DFT results

According to PET-MAD-S 1.6+D3(BJ) (machine-learned potential), rhombohedral BeGeS3 (space group R3m, No. 160) has a unit-cell volume (hexagonal axes) of 287.2 Å³, a number of atoms in the cell of 15 and a volume per atom of 19.15 Å³.